DFT results

Y₃Cu₄Si₂ in C2/m by PET-OMat-S (machine-learned potential) -> conventional cell volume (Z = 2) 333.8 Å³
In₂Al₂AsSb₃ in P3m1 by LAK -> conventional cell volume 257.1 Å³, number of atoms in the cell 8
WNi₇ in Fm3̄m by DFT (PBEsol) -> conventional cell volume 351.7 Å³, number of formula units Z 4
ZrNbGaC in P3m1 by DFT (r2SCAN) -> conventional cell volume 249.1 Å³, number of atoms in the cell 16
InGaAlP₃ in Cmc2₁ by DFT (PBEsol) -> conventional cell volume 524.0 Å³, number of atoms in the cell 24
stannous sulfide (SnS) in Cmc2₁ by rev-vdW-DF2 -> conventional cell volume 197.8 Å³, number of formula units Z 4
rock salt hafnium(III) nitride by PET-OMat (a learned potential that was trained on PBE), at its own relaxed structure and not DFT's -> conventional cell volume (Z = 4) 93.20 Å³, volume per atom 11.65 Å³
UCr₄C₄ in I4/m by DFT (r2SCAN) -> conventional cell volume 195.5 Å³, number of formula units Z 2
C₇H₃NO₆U in P2₁/c by r²SCAN+rVV10 -> conventional cell volume (Z = 4) 925.9 Å³
perovskite potassium trifluoronickelate in Pm3̄m by hybrid DFT (HSE06) -> conventional cell volume (5 atoms) 65.40 Å³
Y₄NiTeSe₂ in P2/m by r²SCAN+rVV10 -> conventional cell volume (Z = 1) 199.0 Å³
KNa₂Li₂Bi₄ in I4mm by r²SCAN+rVV10 -> conventional cell volume 478.4 Å³, number of atoms in the cell 18
hexagonal trisodium antimonide in P6₃/mmc by DFT (PBE) -> conventional cell volume (8 atoms) 237.2 Å³
potassium indium pyrophosphate (KInP₂O₇) in C2 by MACE-MPA-0 (machine-learned potential) -> conventional cell volume 370.1 Å³, number of formula units Z 2, volume per atom 16.82 Å³
Au₅Zn₂Al₂ in C2/m by DFT (r2SCAN) -> conventional cell volume (Z = 2) 300.4 Å³
YScGe₂O₇ in C2 by SevenNet-l3i5 (machine-learned potential) -> conventional cell volume (Z = 2) 297.5 Å³
NiPt in P6̄m2 by EAM (force field) -> conventional cell volume 25.03 Å³, number of formula units Z 1
Sn₄PbGeS₂Te₄ in Cm by N12 -> conventional cell volume 706.1 Å³, number of atoms in the cell 24
CdZnS₂ in P3m1 by SevenNet-0 (machine-learned potential) -> conventional cell volume 92.46 Å³, number of formula units Z 1, volume per atom 23.12 Å³
ordered Si₀.₂₅Ge₀.₇₅C in P4̄3m by DFT (LDA) -> conventional cell volume 89.82 Å³, number of atoms in the cell 8
LaInZnTeSe₂ in Pm by hybrid DFT (HSE06) -> conventional cell volume (12 atoms) 393.2 Å³
CsKS in R3̄m by DFT (PBEsol) -> conventional cell volume (hexagonal axes, Z = 6) 677.5 Å³
CsKNaP in P3̄m1 by r²SCAN+D3(BJ) -> conventional cell volume (Z = 2) 268.8 Å³
TlAlSe₂ in I4/mcm by DFT (LDA) -> conventional cell volume 386.6 Å³, number of atoms in the cell 16